DFT results

crystal & symmetry & system & theory & remark & result & lab value \\
\hline
Li2PbGeO4 & Pmn2_1, #31 & - & r2SCAN & - & Vzz(Li) 0.185 ×10²¹ V/m²; EFG asymmetry parameter η at the Li site 0.16; magnitude of CQ(Li) 0.179 MHz; maximum lithium nuclear quadrupole resonance (NQR) frequency 0.090 MHz; Vzz(Pb) 18.7 ×10²¹ V/m²; EFG asymmetry parameter η at the Pb site 0.86 & - \\
cooperite (PtS) & - & +2% [100] uniaxial strain, lateral dimensions fixed & LDA & - & theoretical band gap Eg 0.2 eV & unstrained PtS (P42/mmc): optical gap = 0.8 eV (300 K, direct) \\
triclinic FeVO4 & - & - & r2SCAN+U & - & r2SCAN+U BTE phonon MFP at 50% thermal conductivity accumulation at 300 K 40.1 nm; four-phonon contribution to the total scattering rate of heat-carrying phonons at 300 K (BTE, r2SCAN+U) 14.6 % & - \\
Sc3Au2Al4 & C2/m & - & r2SCAN & - & stiffness coefficient c46 -2.4 GPa & - \\
SrCaMnS3 & Pnma, #62 & - & r2SCAN & - & Vzz(Sr) -2.18 ×10²¹ V/m²; EFG asymmetry parameter η at the Sr site 0.46; magnitude of CQ(Sr) 16.1 MHz; maximum strontium nuclear quadrupole resonance (NQR) frequency 2.63 MHz; Vzz(Ca) 1.90 ×10²¹ V/m²; EFG asymmetry parameter η at the Ca site 0.59 & - \\
BaMgInSn2 & I-4m2 & - & r2SCAN & - & formation enthalpy -0.5 eV per atom & - \\
ZrCoP & Pnma & holes & HSE06 + SOC & - & thermopower at 300 K for a doping level of 1e+18 cm⁻³ -19 μV K⁻¹; thermopower at 300 K for a doping level of 1e+19 cm⁻³ -18 μV K⁻¹; thermopower at 300 K for a doping level of 1e+20 cm⁻³ -8 μV K⁻¹; thermopower at 300 K for a doping level of 1e+21 cm⁻³ 55 μV K⁻¹ & - \\
BaIn3Bi2 & C2/m & - & r2SCAN+rVV10 & - & formation enthalpy -0.4 eV per atom & - \\
Cu2CdSiTe2Se2 & Fmm2, #42 & Mg(Cu) & r2SCAN+rVV10 with HSE06 band edges & - & donor ionization energy (0/+1) 0.01 eV & - \\
ZrCu6Al6 & Immm & - & r2SCAN & - & imaginary part of the interband dielectric function at 3 eV 17; imaginary part of the interband dielectric function at 5 eV 8.4 & - \\
BaPt2Zn2 & I4/mmm, #139 & - & r2SCAN+SOC & - & average DOS within approximately ±0.2 eV of the Fermi level 0.375 states/eV per atom & - \\
SbF3 & P4/nmm, #129 & - & r2SCAN+rVV10 & - & energy separation between the two highest valence bands 2.72 eV & - \\
ZnSnVF6 & P-31c & - & r2SCAN+U & - & V/N 14 Å³ per atom & - \\
CaIrF5 & C2/c & - & r2SCAN shifted to the HSE06 gap & - & real part of the refractive index for E ∥ b at 589 nm 1.57; refractive index at 589 nm normal to the bc plane 1.58; n (E ∥ c, λ = 589 nm) 1.67 & - \\
wurtzite AlN & P63mc & Zn on Al's site next to Zr on Al's site & r2SCAN & at or just beyond a band edge in HSE06 & trap level Et − Ev (-2/-1) 5.30 eV & - \\
LiAc2MoO6 & P2_1/c, #14 & - & r2SCAN+U & - & absolute difference between majority- and minority-spin VBM energies 1.92 eV; energy of the other spin channel's band edge above the conduction band minimum 0.44 eV & - \\
SrCuScTe3 & Cmcm, #63 & - & r2SCAN+rVV10 & - & K/μ 2.10; P-wave velocity VP 3.62 km/s; S-wave velocity VS 1.95 km/s; average sound velocity 2.18 km/s; Debye temp. 215 K; amorphous limit of the lattice thermal conductivity 0.46 W/mK & - \\
MnAu6Al & I4/mmm, #139 & - & r2SCAN & - & (ρλ)_max (worst transport axis) 13.4 ×10⁻¹⁶ Ω m²; transport spin polarisation 26 % & - \\
ordered GaP0.6As0.4 & I-4m2, #119 & - & PBE0 & - & theoretical minimum direct energy gap 2.686 eV & GaP0.6As0.4 (alloy, F-43m): smallest direct gap = 2.16 eV (polycrystal, 1e+17 carriers per cm³, 300 K, electroreflectance) \\
Rh2AgSn2 & P4/mbm & - & r2SCAN & - & (ρλ)_max (worst transport axis) 20.9 ×10⁻¹⁶ Ω m² & - \\
TmS & Fm-3m, #225 & - & r2SCAN & - & bulk modulus B0 112 GPa & - \\
CoO & R-3m, #166 & at a temperature of 300 K & r2SCAN+U & - & intragrain lattice thermal conductivity along a for a grain size of 100 nm 12 W/mK; lattice thermal conductivity along the b axis within a single 100 nm grain 12 W/mK; κL along c in a single 100 nm grain 16 W/mK & - \\
crystalline ZrC on amorphous ZrO2 with 4.5 O/nm² between them & - & - & r2SCAN with HSE06 band edges & a learned potential made the glass; doubtful & Schottky barrier to the valence band 4.398 eV & - \\
B20 PtAl & - & - & r2SCAN & - & Vzz(Al) -1.11 ×10²¹ V/m²; EFG asymmetry parameter η at the Al site 0.00; magnitude of CQ(Al) 3.93 MHz; maximum aluminum nuclear quadrupole resonance (NQR) frequency 1.18 MHz & - \\
Sr2Ni5Ga4 & Fmmm & - & r2SCAN & - & partial DOS of Sr 4d states at EF per eV and Sr atom 0.29; partial DOS of Ni 3d states at EF per eV and Ni atom 0.57; partial DOS of Ga 4s states at EF per eV and Ga atom 0.050; partial DOS of Ga 4p states at EF per eV and Ga atom 0.42 & - \\
LaAg2Zn10 & Fmmm, #69 & - & r2SCAN & - & imaginary part of the interband dielectric function at 0.5 eV 130; imaginary part of the interband dielectric function at 0.75 eV 70; imaginary part of the interband dielectric function at 1 eV 43; imaginary part of the interband dielectric function at 1.25 eV 36; imaginary part of the interband dielectric function at 1.5 eV 31; imaginary part of the interband dielectric function at 2 eV 28 & - \\
Ag6ClF5 & C2/m, #12 & - & r2SCAN & - & theoretical band gap Eg 0.2 eV & - \\
LiSr2InBr6 & R3, #146 & - & r2SCAN+rVV10 & - & Vzz(Li) 0.006 ×10²¹ V/m²; EFG asymmetry parameter η at the Li site 0.00; magnitude of CQ(Li) 0.0060 MHz; maximum lithium nuclear quadrupole resonance (NQR) frequency 0.003 MHz; Vzz(In) 1.62 ×10²¹ V/m²; EFG asymmetry parameter η at the In site 0.00 & - \\
LaMgPt & P-62m, #189 & - & r2SCAN & - & wavelength of the reflectance dip 410 nm; R at the reflectance dip 33 % & - \\
TiWRh6 & P4/mmm, #123 & - & r2SCAN & - & 3d orbital population per Ti atom (occupied states) 2.7; mean energy of the filled titanium 3d states measured from the Fermi level -2.57 eV; 5d orbital population per W atom (occupied states) 4.7; mean energy of the filled tungsten 5d states measured from the Fermi level -3.58 eV; 4d orbital population per Rh atom (occupied states) 8.2; mean energy of the filled rhodium 4d states measured from the Fermi level -3.14 eV & - \\
TbAgSn & P6_3mc, #186 & - & r2SCAN & - & V/N 24 Å³ per atom & - \\
AuInI4 & I-4, #82 & - & HSE06 & - & formation enthalpy -0.5 eV per atom & - \\